First-principles data

YbGa6 (P4/nbm) | DFT (r2SCAN) | density: 7.28 g/cm³
ScFeO3 (Amm2) | DFT (r2SCAN) (remark: not the ground state) | density: 3.843 g/cm³ | mean distance to the nearest neighbour: 1.956 Å | lattice constant a: 3.274 Å | lattice constant b: 3.965 Å | lattice constant c: 9.905 Å | mean distance from the Sc site to its 6 nearest neighbours: 2.113 Å
a-TaAlGaOx (Ta:Al:Ga = 69:26:5) | r²SCAN+rVV10 (remark: a learned potential made the glass) | density: 6.59 g/cm³
Zn12TlSn12As6P17 (P1, no. 1) | r²SCANh | density: 4.98 g/cm³
SrGeRuO5 (C2/c) | DFT (r2SCAN) | density: 5.52 g/cm³
KVCl6 (R-3, no. 148) | DFT (r2SCAN) | density: 2.464 g/cm³ | mean distance to the nearest neighbour: 2.401 Å | lattice constant a: 9.258 Å | lattice constant c: 8.247 Å | mean distance from the K site to its 12 nearest neighbours: 3.484 Å
Co3Ni (Pm-3m) | DFT (r2SCAN) | density: 9.14 g/cm³ | energy above competing phases: 14 meV/atom | cohesive energy: 4.72 eV/atom | states at Fermi level: 0.73 per eV per atom
YBeBi (Cmcm) | r²SCAN+rVV10 | density: 6.95 g/cm³ | energy above competing phases: 458 meV/atom | cohesive energy: 3.91 eV/atom | states at Fermi level: 0.50 per eV per atom
a-TiBaNbOx (Ti:Ba:Nb = 38:31:31) | r²SCAN+rVV10 (remark: a learned potential made the glass) | density: 4.586 g/cm³ | Young's modulus: 61.148 GPa | mean coordination of the cations: 6.236 | mean bond length: 2.289 Å | formation energy: -3.217 eV/atom
Rb2BrCl5 (R-3m, no. 166) | r²SCAN+rVV10 | density: 3.12 g/cm³ | energy above competing phases: 17 meV/atom | cohesive energy: 2.49 eV/atom
Ac2Si2S7 (P21/c) | DFT (r2SCAN) | density: 4.61 g/cm³ | energy above competing phases: -3 meV/atom | cohesive energy: 5.01 eV/atom
PdZrO3 (P-1, no. 2) | DFT (r2SCAN) | density: 6.81 g/cm³ | energy above competing phases: 61 meV/atom | cohesive energy: 6.08 eV/atom | states at Fermi level: 0.06 per eV per atom
Ti3C2 (R-3m) | DFT (r2SCAN) | density: 4.61 g/cm³ | energy above competing phases: 55 meV/atom | cohesive energy: 6.70 eV/atom | states at Fermi level: 0.46 per eV per atom
Cr2Ge (P-3m1, no. 164) | DFT (r2SCAN) | density: 6.42 g/cm³ | energy above competing phases: 69 meV/atom | cohesive energy: 3.56 eV/atom | states at Fermi level: 0.39 per eV per atom
Sn16(AsF3)(BF4)7F25 (Cm, no. 8) | r²SCAN+rVV10 | density: 4.20 g/cm³ | energy above competing phases: 18 meV/atom | cohesive energy: 4.58 eV/atom
Sc4Rh7Ge6 (Im-3m, no. 229) | DFT (r2SCAN) | density: 8.28 g/cm³ | energy above competing phases: -62 meV/atom | cohesive energy: 5.54 eV/atom | states at Fermi level: 0.44 per eV per atom [experiment: density = 8.269 g/cm³ (U4Re7Si6 type, 293 K)]